First-principles data

Calculations on the (102) face of Ba5 Sn3 (I4/mcm, #140) with r²SCAN yield a surface formation energy of 0.50 J/m2. With r²SCAN, we obtain for the (001) surface of Sr2CaMoO6 (P21/c) a surface formation energy of 1.02 J/m2. Calculations on the (101) face of Ru1 Sb2 Y1 (P4/nmm, #129) (11.8 Å thick film) with SOGGA (remark: doubtful: it includes the strain energy of another functional's geometry) yield a surface formation energy of 1.23 J/m2. Calculations on the (102) face of Cs3 I1 S1 (P4/nmm, #129) with r²SCAN yield a surface formation energy of 0.12 J/m2. Calculations on the (10-10) face of Ag2 Ba1 Mn1 O8 V2 (P-3, #147) (outermost layer AgO (out of AgVO2), subsurface VO (out of AgVO2) and O) with r²SCAN+U yield a surface formation energy of 0.81 J/m2. Calculations on the (10-11) face of Mg1 Mn6 Sn6 (P6/mmm, #191) with r²SCAN yield a surface formation energy of 0.84 J/m2. With optB86b-vdW, we obtain for the (100) face of Al2 As3 Ga1 (Pmn2_1, #31) (4.0 Å thick film) (remark: doubtful: it includes the strain energy of another functional's geometry) a surface formation energy of 0.73 J/m2. With r²SCAN+rVV10, we obtain for the (111) face of Bi3 Sr1 (Pm-3m, #221) (outermost layer Bi3 Sr1, subsurface Bi3 Sr1) a surface formation energy of 0.55 J/m2. Calculations on the (101) surface of zircon-type ScAsO4 (I41/amd) (ending in Sc over 2 O) with r²SCAN yield a surface formation energy of 0.99 J/m2. With r²SCAN+U, we obtain for the (010) surface of Ba4FeTaO8 (Cmmm) (ending in Ba2O2 over FeTaO4) a surface formation energy of 0.50 J/m2. Calculations on the (110) face of LiCrSi2O6 pyroxene (P2_1/c, #14) (outermost layer 2 O, subsurface 2 Cr) with r²SCAN+U yield a surface formation energy of 1.18 J/m2. Calculations on the (110) face of Pd1 Pt8 (I4/mmm, #139) (5.9 Å thick film) with BEEF-vdW (remark: doubtful: it includes the strain energy of another functional's geometry) yield a surface formation energy of 1.81 J/m2. With MACE-MPA-0 (machine-learned potential), we obtain for the (010) face of Al1 Ge1 Pt4 Sc2 (Amm2, #38) (7.0 Å thick film) a surface formation energy of 1.54 J/m2. With vdW-DF2, we obtain for the (10-10) surface of Sr2Au3Al6 (P-62m) (20.6 Å film) (remark: doubtful: it includes the strain energy of another functional's geometry) a surface formation energy of 1.11 J/m2. Calculations on the (20-21) face of Ir1 La1 Sn1 (P-62m, #189) with r²SCAN yield a surface formation energy of 1.11 J/m2. Calculations on the (20-1) face of Ag1 La2 O1 P2 (C2/m, #12) (outermost layer La, subsurface P) with r²SCAN yield a surface formation energy of 1.03 J/m2.